Simulation summary

crystal & space group & system & theory & remark & result & experiment \\
\hline
Na$_{3}$Sr$_{2}$RuO$_{6}$ & C2/m & - & DFT-r2SCAN & - & mean Bader basin volume (Na) 8.8 Å³; mean Bader basin volume (Sr) 16.6 Å³; mean Bader basin volume (Ru) 10.3 Å³; mean Bader basin volume (O) 16.3 Å³ & - \\
BaGaSnSb$_{3}$ & P2$_{1}$/m & - & DFT-PBEsol & without LO-TO splitting & top optical phonon 186 cm⁻¹ & - \\
PdAlTe$_{4}$ & C2/m & (001) in-plane biaxial strain of -0.8% & PET-OMAD-S (machine-learned potential) & - & lowest optical phonon at the zone centre (negative if imaginary) 50.79 cm⁻¹ & - \\
Ge$_{x}$Hf$_{1-x}$O$_{2}$ (x = 0.929) & P4$_{2}$/mnm & randomly mixed alloy & DFT-r2SCAN & - & mean nearest neighbour distances (Ge–O) 1.89 Å; mean nearest neighbour distances (Hf–O) 2.04 Å & - \\
In$_{2}$GeS$_{4}$ & Pnma & Ge on the In site (Ge$_{In}$), 4c site at fractional coordinates (0.12, 0.25, 0.64), growth optimized for forming this defect & r²SCAN with HSE06 band edges & further charges may be stable & formation energy with Fermi level at valence band top (charge +1) -0.12 eV; formation energy with Fermi level at valence band top (charge -1) 1.48 eV & - \\
Cs$_{2}$GeS$_{3}$ & C2/m & - & r²SCAN+rVV10 & - & volume 33.4 Å³ per atom & - \\
Sc2InS & R-3m & - & MACE-MPA-0 (machine-learned potential) & - & energy of formation -1.17 eV per atom & - \\
CsLa$_{3}$F$_{10}$ & Fm$\bar{3}$m & - & DFT-r2SCAN & - & energy above hull 12 meV/atom; cohesive energy 5.79 eV/atom; density 5.15 g/cm³ & - \\
CaBiO3 & R3 & - & DFT-r2SCAN & - & largest shear thickness coupling k2 5.8 %; largest clamped film e31f 1.12 C/m²; largest harvesting figure 7.6 GPa & - \\
wurtzite GaN & P63mc & Si on Ga's site next to Sn on Ga's site & DFT-r2SCAN & - & lowest energy found relative to the nearest pair (charge +2, 4.5 Å apart) -0.11 eV & - \\
C8H11NO3S2 & P-1 & - & r²SCAN with spin–orbit coupling & - & r2SCAN gap with the coupling 2.92 eV & - \\
NaCuMnSe2S & Cmcm & - & DFT-r2SCAN & - & electrons per atom (filled shells, S 3p) 4.9; band centre from the Fermi level (filled shells, S 3p) -3.56 eV & - \\
Cu$_{3}$Rh$_{3}$Se$_{8}$ & R$\bar{3}$m & - & DFT-r2SCAN & - & absorption of a small sphere in water (400 to 700 nm) 16 μm²/μm³; absorption of a small sphere in water (700 to 1350 nm) 6.7 μm²/μm³ & - \\
FrRbRaSrBi$_{2}$ & Pmc2$_{1}$ & - & DFT-r2SCAN & - & net moment 0.00 μB per atom & - \\
LaCo$_{2}$Al & R$\bar{3}$m & lattice parameters set to LaPd$_{2}$Al values & DFT-r2SCAN & - & mean distance to the nearest neighbour 2.575 Å; mean distance from the Co site to its 10 nearest neighbours 2.830 Å & - \\
kesterite Cu$_{2}$ZnSnSe$_{4}$ & I$\bar{4}$ & substitutional S on the Se site (S$_{Se}$), 1/20 substitution & HSE12 & - & calculated widest gap near the Fermi level 1.294 eV; calculated gap between filled and empty levels 1.294 eV & undoped Cu2ZnSnSe4 (tetragonal, I-4): band gap = 1.0 eV \\
orthorhombic WO2 & Pnma & - & r²SCAN+U & - & hole mass (along a) 1.0 m_e; hole mass (along b) 1.2 m_e; hole mass (along c) 7.2 m_e & - \\
Al$_{2}$S$_{3}$ & C2/m & - & DFT-r2SCAN & - & mean electron mass 0.51 electron masses & - \\
Al$_{2}$O$_{3}$-Ta$_{2}$O$_{5}$-HfO$_{2}$ glass (molar ratio 25.8:25.8:48.5) & - & - & r²SCAN with HSE06's shift & a learned potential made the glass & calculated Tauc gap 4.936 eV; refractive index at 633 nm 1.983 & - \\
Ca5Pt2Bi & I4/mcm & - & DFT-r2SCAN & - & colour CIELAB (L*) 67; colour CIELAB (a*) 4; colour CIELAB (b*) -6; colour CIELAB (C*) 7 & - \\
Sr3As2 & P-3m1 & on the lattice of Ca3As2 & TASK & - & calculated smallest direct gap 1.970 eV & - \\
BiSbTe2Br2 & Pm & - & HSE06+D3 & - & mean distance from the Br site to its 3 nearest neighbours 3.063 Å & - \\
Fm-3m SrS(100) on F-43m InAs(100) & - & - & r²SCAN+rVV10 & - & work of separation 0.712 J/m²; shortest distance across 2.70 Å; interface dipole -1.43 eV & - \\
orthorhombic TlI & - & (010) surface plane, Tl termination above I & r²SCAN+rVV10 & - & surface energy 0.20 J/m² & - \\